Q: What does r²SCAN give for Ti4W2Ge3C3 [No. 15]?
A: The principal component of the electric field gradient at the tungsten site is -2.50 ×10²¹ V/m² and the asymmetry parameter of the electric field gradient at W is 0.91.

Q: What does r²SCAN give for copper chromium titanium sulfide (CuCrTiS4) [No. 46]?
A: The principal component of the electric field gradient at the copper site is -1.37 ×10²¹ V/m², the asymmetry parameter of the electric field gradient at Cu is 0.64, the unsigned quadrupole coupling constant (QCC) of Cu is 7.30 MHz, the highest Cu NQR frequency is 3.89 MHz, the principal component of the electric field gradient at the chromium site is -1.14 ×10²¹ V/m² and the asymmetry parameter of the electric field gradient at Cr is 0.84.